Computed values

Within PBE, Co1 Fe1 [P21/m, monoclinic] is found to have a cell volume (4 atoms) of 45.85 Å³.
Within PBEsol, H1 Na1 S1 [P21/m, monoclinic] is found to have a cell volume of 98.98 Å³ and a number of atoms in the cell of 6.
Within r²SCAN, Hg1 Mo1 O4 [I-4, tetragonal] is found to have a cell volume (12 atoms) of 229.2 Å³ and a volume per atom of 19.10 Å³.
Within MACE-MPA-0 (machine-learned potential), Co1 Mo6 Pt1 [Pm-3, cubic] is found to have a cell volume (8 atoms) of 121.9 Å³.
Nb3SbTe3 [P63/m] was studied in r2SCAN+rVV10, where its cell volume (14 atoms) equals 358.8 Å³.
RbHI2 [I4/mcm] was studied in r2SCAN+rVV10, where its cell volume equals 578.9 Å³ and its number of atoms in the cell equals 16.
Co2 O5 P1 [C2/c, monoclinic] was studied in HSE06, where its cell volume equals 345.9 Å³, its number of atoms in the cell equals 32 and its volume per atom equals 10.81 Å³.
N2 Ta1 Ti1 [P-6, hexagonal] was studied in MACE-MPA-0 (machine-learned potential), where its cell volume equals 128.8 Å³ and its number of formula units Z equals 3.
Hf1 Pt2 Se10 Zr2 [C2/m, monoclinic] was studied in HSE06+D3, where its cell volume equals 734.8 Å³, its number of atoms in the cell equals 30 and its volume per atom equals 24.49 Å³.
Within PBE, Ag4 Sc1 [I4/m, tetragonal] is found to have a cell volume (10 atoms) of 182.6 Å³ and a volume per atom of 18.26 Å³.
Within r²SCAN, Al1 O6 Pd2 [P2/m, monoclinic] is found to have a cell volume (18 atoms) of 179.8 Å³ and a volume per atom of 9.990 Å³.
Within PET-OMAD-S (machine-learned potential), B4 Li4 S1 Se6 Te1 [P1, triclinic] is found to have a cell volume of 280.5 Å³ and a number of formula units Z of 1.
Cu1 Zr2 [I4/mcm, tetragonal] was studied in r2SCAN+rVV10, where its cell volume (12 atoms) equals 225.6 Å³.
Within HSE06, Al1 Cu1 Hf1 Ni1 [P-3m1, trigonal] is found to have a cell volume (8 atoms) of 118.1 Å³.
Within r²SCAN, Al5 Ge5 Mn2 [Cmcm, orthorhombic] is found to have a cell volume (48 atoms) of 787.7 Å³.
Within PET-MAD-S 1.6 (machine-learned potential), 14H-SiC [P3m1] is found to have a cell volume (28 atoms) of 289.8 Å³.
Y2AlTe [Cmcm] was studied in r2SCAN+rVV10, where its cell volume (Z = 4) equals 432.6 Å³.
Within r²SCAN, Au2 In1 Sc2 [P42/mnm, tetragonal] is found to have a cell volume (Z = 4) of 404.0 Å³ and a volume per atom of 20.20 Å³.
Nb2 O9 Sn1 Sr3 [P4/mmm, tetragonal] was studied in SevenNet-l3i5 (machine-learned potential), where its cell volume equals 207.5 Å³ and its number of formula units Z equals 1.
Eu1 Ge1 S4 Zn1 [Fddd, orthorhombic] was studied in PBE+D3, where its cell volume equals 4894 Å³ and its number of atoms in the cell equals 224.
diamond cubic Si was studied in WC, where its cell volume equals 160.8 Å³ and its number of atoms in the cell equals 8.
Within r²SCAN, Al2 Au1 Hf2 [C2/m, monoclinic] is found to have a cell volume (Z = 4) of 371.8 Å³.
Co2NiPtGe2Si2 [I4mm] was studied in PBEsol, where its cell volume equals 405.6 Å³ and its number of atoms in the cell equals 32.
Within PBE, SrCaTi2O6 [Fm-3m] is found to have a cell volume of 482.0 Å³, a number of formula units Z of 4 and a volume per atom of 12.05 Å³.